Computed values

| Formula | Space group | Functional | Remark | Result |
|---|---|---|---|---|
| Ti9S10 | Cm | DFT-r2SCAN | - | unit cell volume (Z = 2) 596.2 Å³ |
| V2MoSi | P42/mmc | DFT-PBEsol | - | cell volume V 105.6 Å³; number of atoms in the cell 8; volume per atom 13.20 Å³ |
| Na5Au3 | I4/mcm | DFT-r2SCAN | - | volume of the unit cell 737.6 Å³; number of formula units Z 4; volume per atom 23.05 Å³ |
| Ta5W2 | I4/mmm | DFT-r2SCAN | - | volume of the conventional unit cell (Z = 2) 243.7 Å³ |
| TaNbMnRu3 | I4/mmm | DFT-r2SCAN | - | cell volume V 367.6 Å³; number of formula units Z 4 |
| TiNb5N6 | P-62m | DFT-r2SCAN | - | unit cell volume 125.6 Å³; number of atoms in the cell 12 |
| C16H20Cl2NiO10 | P-1 | r2SCAN+rVV10 | - | cell volume (Z = 1) 476.8 Å³ |
| SrCuGe3 | I4mm | DFT-r2SCAN | - | unit cell volume (Z = 2) 199.4 Å³; volume per atom 19.94 Å³ |
| Sr2AgO2Cl | R-3m | DFT-r2SCAN | - | conventional cell volume (hexagonal axes) 398.9 Å³; number of formula units Z 3 |
| WMoS2Se2 | P3m1 | PBE+D3(BJ) | - | volume of the conventional unit cell (6 atoms) 111.3 Å³ |
| Mn3Ga2Al2 | C2/m | DFT-r2SCAN | - | unit cell volume (Z = 2) 197.8 Å³; volume per atom 14.13 Å³ |
| Al7PSb6 | I-4m2 | DFT-PBEsol | - | unit cell volume (28 atoms) 781.3 Å³; volume per atom 27.90 Å³ |
| Al4GaNAs4 | I-4 | DFT-PBEsol | - | unit cell volume 390.0 Å³; number of atoms in the cell 20 |
| MgPb | C2/m | PET-OMAD-S (machine-learned potential) | - | volume of the unit cell (8 atoms) 202.7 Å³; volume per atom 25.34 Å³ |
| CuFeBr4 | P-42c | r2SCAN+rVV10 | - | unit cell volume 331.7 Å³; number of formula units Z 2 |
| Hf6RuZn5 | Cmmm | DFT-r2SCAN | - | unit-cell volume (24 atoms) 420.5 Å³ |
| WMo2N3 | Cm | DFT-PBEsol | - | unit cell volume (Z = 4) 236.5 Å³ |
| MgCuZn2 | I4/mmm | DFT (LDA) | - | volume of the unit cell 108.7 Å³; number of atoms in the cell 8; volume per atom 13.58 Å³ |
| CsNa4Br5 | I4mm | r2SCAN+rVV10 | - | unit cell volume 620.8 Å³; number of formula units Z 2 |
| GeSc2S4 | Cccm | DFT-PBEsol | doubtful: it relaxed to a cell whose proportions differ from the given one's by over 8% | volume of the conventional unit cell (Z = 4) 560.8 Å³; volume per atom 20.03 Å³ |
| Sc5HfIn2 | Pbam | DFT-r2SCAN | - | cell volume 365.9 Å³; number of atoms in the cell 16 |
| InGaAlN3 | P3m1 | DFT-PBEsol | - | unit cell volume 74.31 Å³; number of atoms in the cell 6 |
| VReO4 | Cmcm | PBE+U | - | cell volume 523.2 Å³; number of formula units Z 8; volume per atom 10.90 Å³ |
| CuAlTiSe4 | I-4 | optB88-vdW | - | unit-cell volume (Z = 2) 345.5 Å³ |
| niobium phosphide | P63/mmc | DFT-PBEsol | - | cell volume (4 atoms) 62.96 Å³ |
| Rh3Co7Ru2 | P321 | DFT-PBEsol | - | conventional cell volume (12 atoms) 140.0 Å³ |
| Zr2Fe3Ga | P63/mmc | DFT-PBE | - | unit cell volume (12 atoms) 178.5 Å³ |
| YSc3InN5 | Cm | SevenNet-0 (machine-learned potential) | - | cell volume V (Z = 2) 248.0 Å³ |
| YScAlN3 | Imm2 | optB88-vdW | - | unit-cell volume 140.9 Å³; number of atoms in the cell 12 |
| C14H12ClNO3 | P-1 | r2SCAN+rVV10 | - | volume of the unit cell 589.0 Å³; number of formula units Z 2 |
| yttrium monophosphide | Cmcm | rMS-RPBEl | - | conventional cell volume 180.8 Å³; number of atoms in the cell 8 |
| Sr2FeGaO5 | Ima2 | r2SCAN+U | - | unit cell volume (36 atoms) 485.6 Å³ |